Calculated properties

hexagonal Bi2Ge2Te5 (P-3m1) by r²SCAN+D4 -> V/N 31 A^3/atom